DFT results

Formula; Space group; Case; Theory; Remark; Result
ThWO4(TeO3); P2_1/c, monoclinic; evaluated at temperature T = 600 K; r²SCAN; -; "lattice contribution to the thermal conductivity along a within one grain of size 100 nm 1.7 W m⁻¹ K⁻¹; b-axis lattice thermal conductivity of a single 100 nm grain 1.1 W m⁻¹ K⁻¹; c-axis κ_ph within one 100 nm crystallite 0.96 W m⁻¹ K⁻¹"
TaPd5Pt6; Immm, orthorhombic; -; r²SCAN; -; "C11 298 GPa; C12 193 GPa; C13 216 GPa; C22 302 GPa; C23 197 GPa; C33 295 GPa"
ZrNiAuAl; P-6m2, hexagonal; -; HSE; -; electronic density of states near the Fermi level (within about 0.4 eV) 0.336 states/eV per atom
SrAuZnSi2; I-4m2, tetragonal; neutral Au monovacancy, 25 atoms per supercell, pure elements as reference; r2SCAN+SOC; -; formation energy E_f 1.5 eV
CsAuCl4; C2/c; -; r2SCAN+SOC; -; intrinsic Seebeck coefficient at 900 K -188 μV K⁻¹
ordered Mg0.75Hg0.25S; P-43m, cubic; -; r²SCAN; -; "E_above_hull 34 meV per atom; cohesive energy E_c 3.46 eV atom⁻¹; crystal density 3.56 g/cc; formation enthalpy with spin-orbit coupling -1.288 eV atom⁻¹"
Ca2SO; Pmma; -; MACE-MPA-0 (machine-learned potential); -; minimum optical phonon frequency ω_min at the Γ point (imaginary modes negative) -57.29 cm-1
BaCa2V2O8; R-3, rhombohedral; -; r²SCAN; -; "Ba phonon band center 100 cm-1; Ca phonon band center 195 cm-1; V phonon band center 421 cm-1; O phonon band center 422 cm-1"
CsCoScCl6; C2, monoclinic; -; r2SCAN+U+rVV10; -; V/N 31 Å^3/atom
CsCu2IBrCl; P2_1/m, monoclinic; -; r2SCAN+rVV10; -; "dE_g/dP 64.2 meV/GPa; calculated volumetric deformation potential of the energy gap -1.15 eV; calculated V(∂E_g^dir/∂V) -1.15 eV; B 18.0 GPa"
α-BaZrF6; -; -; r²SCAN; -; "rms displacement u_rms of Ba along [100] at T = 298 K 0.110 Å; rms displacement u_rms of Ba along [010] at T = 298 K 0.119 Å; rms displacement of Ba along c at 298 K 0.099 Å; rms displacement u_rms of Zr along [100] at T = 298 K 0.109 Å; rms displacement u_rms of Zr along [010] at T = 298 K 0.100 Å; rms displacement of Zr along c at 298 K 0.096 Å"
Ag2NiTeO6; P-1, triclinic; -; r2SCAN+U; -; "C24 18.7 GPa; C25 8.8 GPa; C26 -0.6 GPa; C34 8.5 GPa; C35 0.1 GPa; C36 -12.5 GPa"
In2NP; P3m1, trigonal; C on the N site (site 2 of 4), 1 out of 12; GGA-PBEsol; doubtful; "total spin magnetic moment of the cell 0.342 μB; largest local spin magnetic moment μ_spin 0.055 μB"
Sr7In; Pnma; -; r²SCAN; -; calculated E_gap 0.0 eV
TmMoO4F; P2_1/c, monoclinic; -; r²SCAN; -; "electron Fröhlich coupling constant 6.38; hole Fröhlich coupling constant 5.30; polaronic binding energy of a hole 314 meV; average ħω_LO 54 meV"
Mg2Sc2Ag3; R-3m, rhombohedral; (0001) surface plane, 14.2-Å-thick slab; r²SCAN; -; electronic density of states near the Fermi level (within about 0.2 eV) 0.670 states/eV per atom